First-principles data

r2SCAN run on CuMoO4 (copper molybdenum oxide) (P-1, triclinic), temp. 600 K finished: median speed of the phonons responsible for heat conduction along the easiest heat-flow direction = 2.6 km/s, median τph (heat carriers, highest-κ direction) = 3.1 ps
rVV10 run on TaSnSSe3 (Pm, monoclinic), 2D sheet, 4-layer finished: cleavage energy = 0.42 J m-2
r²SCAN with HSE06 band edges run on Sr2MgTeO6 (C2/m), Sr vacancy finished: no-phonon line energy for electron trapping by the defect in charge state -1 = 3.24 eV, Franck-Condon shift dFC for capture of an electron by a center of charge -1 = 1.18 eV, mean phonon energy of the q → q − 1 electron-capture transition with q = -1 = 56 meV, Huang–Rhys factor S (lower bound, electron capture, q = -1) = 21.0, classical electron capture barrier ΔEb (initial charge -1) = 0.89 eV, emission maximum assuming radiative electron capture by a center of charge -1 = 2.06 eV
DD-r²SCANH with spin-orbit coupling run on CuPN2 (I-42d, tetragonal) finished: calculated band-gap energy = 3.54 eV
r2SCAN run on Cr-Ni-Pt compound Cr2Ni6Pt (C2/m, monoclinic) finished: ħω_p = 2.63 eV, RMS Fermi velocity = 1.65 ×10⁵ m/s, product of resistivity and mean free path = 13.3 ×10⁻¹⁶ Ω m², ωp,min = 2.39 eV, maximum Drude plasma frequency = 2.98 eV, ρ × λ (best axis) = 11.0 ×10⁻¹⁶ Ω m²
r²SCAN+rVV10 run on amorphous Y94Si6 oxide (remark: a learned potential made the glass) finished: mass per unit volume = 5.002 g/cm³, elastic modulus = 112.070 GPa, avg. CN of cations = 5.992, mean bond distance = 2.260 Å, ΔEf = -3.768 eV per atom
r²SCAN with HSE06 band edges run on CuPt-ordered In0.5Ga0.5P, O_P center, 3a site at (0, 0, 0.62) finished: PL band width W(300 K) for hole capture by the 0 state = 0.29 eV
r2SCAN run on Sr2Zn2Ge (strontium zinc germanide) (C2/m, monoclinic) finished: Fermi-level DOS projected onto Sr 4d orbitals (per eV per Sr atom) = 0.52, Fermi-level DOS projected onto Zn 3d orbitals (per eV per Zn atom) = 0.004, Fermi-level DOS projected onto Ge 4s orbitals (per eV per Ge atom) = 0.009, Fermi-level DOS projected onto Ge 4p orbitals (per eV per Ge atom) = 0.16
r2SCAN run on NbMoSi (P-62m) finished: worst-axis ρ0λ = 43.1 ×10⁻¹⁶ Ω m²
HSE06 run on MoNbCN (P2_1/m, monoclinic), constrained to the TiNbCN lattice finished: mean density of states in a window of roughly ±0.2 eV centred on EF = 0.298 states/eV per atom
r2SCAN run on Hf3Mo3AsP2 (P-62m, hexagonal) finished: worst-axis ρ0λ = 43.7 ×10⁻¹⁶ Ω m²
r2SCAN run on MnSn(PO4)2 (P2_1/m, monoclinic), tin-119 Mössbauer spectra finished: Sn isomer shift relative to CaSnO3 or SnO2 = -0.06 mm/s, quadrupole splitting (QS) at the Sn site = -0.79 mm/s, tin electric field gradient (Vzz) = 8.68 ×10²¹ V/m², Sn quadrupolar asymmetry parameter ηQ = 0.78
r2SCAN run on Y3Ge2Se (Immm) finished: Fermi-level DOS projected onto Y 4d orbitals (per eV per Y atom) = 0.34, Fermi-level DOS projected onto Ge 4s orbitals (per eV per Ge atom) = 0.005, Fermi-level DOS projected onto Ge 4p orbitals (per eV per Ge atom) = 0.67, Fermi-level DOS projected onto Se 4p orbitals (per eV per Se atom) = 0.094
r2SCAN run on Co3FeS4 (cobalt iron sulfide) (P-43m, cubic) finished: absorptive part of the interband relative permittivity at 3 eV = 6.1, absorptive part of the interband relative permittivity at 5 eV = 2.6
r²SCAN+rVV10 run on P-6m2 WC(10-10) on Ia-3 Lu2O3(110) (remark: this method failed a lab check: work of separation) finished: work of interfacial separation = 1.50 J m-2
PBEsol run on Mg-Co-Ga compound Mg2Co2Ga3 (C2/m, monoclinic), (001) biaxial strain, ε = -1% finished: mean density of states in a window of roughly ±0.2 eV centred on EF = 0.570 states/eV per atom, E_strain = 1.288 meV atom⁻¹, ⟨σ∥⟩ (tension positive) = -1.328 GPa
r2SCAN run on La-Mg-Pd-Pt compound La3Mg3Pd2Pt (P-62m, hexagonal) finished: absorptive part of the interband relative permittivity at 0.5 eV = 85, absorptive part of the interband relative permittivity at 0.75 eV = 50, absorptive part of the interband relative permittivity at 1 eV = 37, absorptive part of the interband relative permittivity at 1.25 eV = 23, absorptive part of the interband relative permittivity at 1.5 eV = 24, absorptive part of the interband relative permittivity at 2 eV = 13
r²SCAN+U run on CoF2 (Pnma) finished: mean atomic spin moment of cobalt including its induced spin density = 3 μ_B
PBEsol run on HgF2 (mercury fluoride) (Pnma, orthorhombic), under uniaxial strain of +1% in the [100] direction finished: lowest zone-centre optic mode frequency (negative when imaginary) = 35.07 1/cm
G0W0+BSE run on HfO2 (hafnium oxide) (Pmn2_1, orthorhombic) finished: lowest optically allowed excitonic transition energy = 5.527 eV, refractive index n at 589 nm with electron-hole interaction = 2.208; vs expt.: HfO2 (phase not stated): refractive index 1.95 (infrared)
r2SCAN run on NH4RbSO4 (Pnma, orthorhombic) finished: E_hull = 4 meV atom⁻¹, E_coh per atom = 3.90 eV per atom, crystal density = 2.69 g/cm³
r2SCAN run on K4YAc3O8 (potassium yttrium actinium oxide) (R-3m, rhombohedral) finished: K 3p electron count per atom (filled states) = 5.9, VBM-referenced center of mass of the occupied K 3p partial DOS = -12.77 eV, Y 4d electron count per atom (filled states) = 1.2, VBM-referenced center of mass of the occupied Y 4d partial DOS = -1.57 eV, Ac 6d electron count per atom (filled states) = 1.2, VBM-referenced center of mass of the occupied Ac 6d partial DOS = -1.67 eV
r2SCAN run on PtTi3Te6 (platinum titanium telluride) (R-3, rhombohedral) finished: C11 = 95.9 GPa, C12 = 32.2 GPa, C13 = 37.2 GPa, C33 = 86.9 GPa, C44 = 28.9 GPa, C14 = -0.6 GPa
r2SCAN run on Mn-Al compound MnAl6 (Cmcm, orthorhombic) finished: worst-axis ρ0λ = 28.3 ×10⁻¹⁶ Ω m²
r²SCAN+rVV10 run on CrCo2In (Fm-3m) finished: mean atomic volume = 12.9 Å³ per atom
r²SCAN+rVV10 run on ZnB2C8N8 (P-3m1, trigonal) finished: E_hull = 556 meV atom⁻¹, E_coh per atom = 5.80 eV per atom, crystal density = 1.73 g/cm³
r2SCAN run on Fr2KScF6 (Fm-3m) finished: E_hull = 0.0 meV atom⁻¹, crystal density = 5.38 g/cm³, formation energy E_f calculated with spin–orbit coupling (SOC) = -3.561 eV per atom
r²SCAN+rVV10 run on BaCu2Te2 (barium copper telluride) (Pnma, orthorhombic), (210) facet, outermost layer Cu, subsurface Cu and Ba finished: isotropic part of the surface stress tensor (positive for tension) = -0.1 N/m
HSE06 run on Ta-Fe-Ru-Ga compound TaFeRuGa (F-43m, cubic) finished: calculated band-gap energy = 1.12 eV
PBEsol run on Ti2GeO (R-3m) finished: mean density of states in a window of roughly ±0.2 eV centred on EF = 0.824 states/eV per atom, average Fermi velocity = 2.899 10⁵ m/s, Drude ħω_p (rms average over x, y and z) = 4.455 eV, ωp (basal plane) = 4.903 eV, direction-averaged ρλ = 9.027 10⁻¹⁶ Ω m², ρ0λ within the basal plane = 7.654 10⁻¹⁶ Ω m²
r2SCAN run on La-Cu-Sn compound LaCu2Sn2 (P4/nmm, tetragonal) finished: absorptive part of the interband relative permittivity at 3 eV = 14, absorptive part of the interband relative permittivity at 5 eV = 8.3
r2SCAN run on Zr-Ti-Bi compound Zr2Ti3Bi2 (C2/m, monoclinic) finished: C11 = 149 GPa, C12 = 72.4 GPa, C13 = 57.7 GPa, C22 = 133 GPa, C23 = 78.6 GPa, C33 = 151 GPa